Simulation summary

At the r2SCAN meta-GGA level, Mn5Fe3 in Cmmm shows an ε_1 at 633 nm of -1.6 and an imaginary permittivity ε″ at 633 nm of 33.
At the DFT-LDA level, Rb3NbSe4 in I-43m shows a cell volume per atom of 32.1 Å³ per atom.
At the r2SCAN meta-GGA level, ordered inverse spinel dizinc stannate in P4_122, no. 91 shows a ΔE_f of -1.73 eV per atom.
According to r2SCAN+rVV10, orthorhombic zirconium orthogermanate in Pmmm, no. 47 has an orientationally averaged effective hole mass (harmonic average) of 2.052 m_e.
According to r2SCAN meta-GGA, Gd5Si3 on Si(001), with segregated Be has an areal energy density of the interface of 0.34 J/m2.
At the r2SCAN+rVV10 level, Pnma Ni3B(011) on C2/c Y2MoO6(010) shows a shortest nearest-neighbour distance across the interface of 1.81 Å and an interface dipole potential of -0.04 eV.
At the r2SCAN meta-GGA level, LaCd2 in P6/mmm (remark: the magnetic order is undecided) shows a max. atomic moment of 0.12 Bohr magnetons, a magnetic polarization J of 0.00 T, a Fermi-level spin polarization magnitude of 0.00 % and an energy of the lowest non-ferromagnetic order relative to the ferromagnetic state of -3 meV per magnetic atom.
According to PET-OMat-S (machine-learned potential), cubic HfFeIrIn in F-43m, no. 216 has an incompressibility of 168 GPa.
At the r2SCAN with HSE06 band edges level, a substitutional vanadium impurity at the Dy site in monoclinic Dy2OS2 in P2_1/c, no. 14 (4e site at (0.08, 0.14, 0.32), most favorable growth conditions for the defect) shows a defect formation energy of the +2 charge state for E_F at the valence band edge of 0.03 eV, a defect formation energy of the +1 charge state for E_F at the valence band edge of 0.37 eV, a defect formation energy of the 0 charge state for E_F at the valence band edge of 1.36 eV and a defect formation energy of the -1 charge state for E_F at the valence band edge of 3.47 eV.
According to r2SCAN meta-GGA, hexagonal Mg4RhPtIn2 in P-6m2, no. 187 has an ω_p of 5.56 eV, a square root of the mean-square Fermi velocity of 7.04 ×10⁵ m/s, a ρ_0λ product of 12.0 ×10⁻¹⁶ Ω m², a min. plasma freq. of 4.31 eV, an ω_p,max of 6.09 eV and a resistivity–mean free path product along the best axis of 10.3 ×10⁻¹⁶ Ω m².
According to r2SCAN meta-GGA, rhombohedral CuFe2Rh3S8 in R3m, no. 160 has an incompressibility of 106 GPa.
At the r2SCAN meta-GGA level, orthorhombic Li3GaP2 in Ibam, no. 72 shows an electron DOS mass m_de of 0.37 m_e, a conduction band effective density of states N_c at 300 K of 5.7e+18 cm⁻³, an energy separation to the next conduction band of 1.32 eV, a m_h* of 0.56 m_e, a density of states effective mass of holes of 1.6 m_e and an effective density of states in the valence band at 300 K of 5e+19 cm⁻³.
At the r2SCAN+rVV10 level, a-BCN:H (45 at.% B, 5 at.% C, 40 at.% N and 10 at.% H, ρ = 2.497 g/cm³) (remark: a learned potential made the glass) shows a mean Born charge of B of 2.03 e, a mean Born charge of C of -1.09 e, a mean Born charge of H of 0.07 e and a mean Born charge of N of -2.14 e.
At the r2SCAN with HSE06 band edges level, interstitial Li in Li8N2Te in I41md (in the growth that favours it most) shows a defect formation energy of the +1 charge state for E_F at the valence band edge of -0.81 eV and a defect formation energy of the 0 charge state for E_F at the valence band edge of 2.40 eV.
At the r2SCAN with HSE06 band edges level, GdB2 on Si(111) (remark: this method failed its lab check; 4f levels left out) shows a φ_Bn of 0.44 eV and a φ_Bp of 0.68 eV.
According to r2SCAN meta-GGA, orthorhombic Y2BiNpO8 in Cmmm, no. 65 has an average Bader volume of Y of 12.6 Å3, an average Bader volume of Bi of 16.2 Å3, an average Bader volume of Np of 14.3 Å3 and an average Bader volume of O of 15.3 Å3.
According to r2SCAN meta-GGA, orthorhombic TiCuP in Pnma, no. 62 has a ΔE_f of -0.79 eV per atom.
At the r2SCAN with HSE06 band edges level, interstitial O in rhombohedral Sr2O(CN2) in R-3m, no. 166 (under the most favorable growth conditions for the defect) (remark: further charges may be stable) shows a defect formation energy of the 0 charge state for E_F at the valence band edge of 3.98 eV, a defect formation energy of the -1 charge state for E_F at the valence band edge of 6.44 eV and a defect formation energy of the -2 charge state for E_F at the valence band edge of 8.70 eV.
At the DFT (PBEsol) level, rhombohedral SrTlB2O6 in R-3, no. 148 shows a theoretical density of 5.258 g cm⁻³, an average distance from each atom to its closest neighbor of 1.572 Å, an a-axis lattice constant of 5.059 Å, a lattice parameter c of 17.51 Å and a mean distance d_avg of the 6 nearest atoms from the Tl site of 2.244 Å.
At the r2SCAN meta-GGA level, orthorhombic ordered Hg0.5Zn0.5S in Pmn2_1, no. 31 shows an incompressibility of 67 GPa.
At the r2SCAN with HSE06 band edges level, the Ru2Si/O-terminated diamond(111) metal-semiconductor junction (remark: this method failed its lab check) shows a φ_Bn of 3.08 eV and a φ_Bp of 2.22 eV.
At the r2SCAN+rVV10 level, orthorhombic FrFeTe2 in Immm, no. 71 shows an effective hole mass parallel to b of 0.55 m_e, a m*_h,a of 0.64 m_e and a m_h* along c of 2.9 m_e.
At the HSE06 with spin–orbit coupling level, electron carriers in orthorhombic Ba2SrBi2 in Cmc2_1, no. 36 shows a maximum PF/τ at 300 K of 3.6 ×10¹⁰ W/(m K² s), a maximum PF/τ at 600 K of 9.6 ×10¹⁰ W/(m K² s) and a maximum PF/τ at 900 K of 16 ×10¹⁰ W/(m K² s).
According to DFT (PBEsol), rhombohedral ordered Cd0.6Zn0.4S0.2Te0.8 in R3m, no. 160 has a cell volume per atom of 29.8 Å³ per atom.